Calculated properties

1. As8B15InP8 (110) surface (C2): r²SCAN (remark: may be polar) surface energy 1.5 J/m2
2. Ca3O9Sc4 (R3): r²SCAN density 3.57 g/cm³, energy above competing phases 66 meV/atom, cohesive energy 6.56 eV/atom
3. Mn2TaTi (Fm-3m), double counting: fixed, bands: r2scan, kelvin: 600: r2SCAN+DMFT at 600 K with a fixed double counting magnetic ions' share of the states at the poorer edge of the gap by DMFT, taken as 0 if there is no gap or a wide band sets it 0.00 %
4. PbBi2O6 (P42/mnm): r²SCAN mean interband ε2 from 800 to 2500 nm 6.1
5. AlBa2Se5Y (P-1): r2SCAN+rVV10 field gradient Vzz (Y) 2.37 ×10²¹ V/m², field gradient's asymmetry (Y) 0.90, field gradient Vzz (Al) 1.29 ×10²¹ V/m², field gradient's asymmetry (Al) 0.93, quadrupole coupling size (Al) 4.58 MHz, highest NQR line (Al) 1.22 MHz
6. Zn2SeCl2 (P-3m1), on the lattice of Zn2SCl2: SevenNet-0+D3(BJ) (machine-learned potential) lowest optical phonon at the zone centre (negative if imaginary) 69.82 cm⁻¹
7. Ge2LaLiMg2 (P-3m1): r²SCAN resistivity times mean free path along worst axis 202 ×10⁻¹⁶ Ω m²
8. As3Ga3NSb (Pmm2): PET-OMat-S (machine-learned potential) volume 22 Å³/atom
9. Hf3N10Ti5 (C2/m), double counting: following, bands: r2scan, kelvin: 600, wavelength: 5000: r2SCAN+DMFT at 600 K with no U on the anions paramagnet's gap in DMFT's optics 0.0 eV, reflectance at 5000 nm by DMFT 83 %, absorption coefficient at 5000 nm by DMFT 25.8 per μm, weight of the conductivity under 0.5 eV by DMFT, as a share of the bands' 96 %, solar absorptance of a flat surface by DMFT 67 %, daylight transmittance of a metal's 10 nm film by DMFT 64 %
10. Cd28Li3Se32V (R3m): r2SCAN+rVV10 volume 28 Å³/atom
11. As2BiSc4 (P21/m), Sn_Bi defect, 1 in 4: GGA-PBEsol substitution energy 0.2 eV
12. Hf2Si (I4/mcm), Sc substituting for Hf, 1 in 16: MS1 density of states within about 0.4 eV of the Fermi level 0.512 states/eV per atom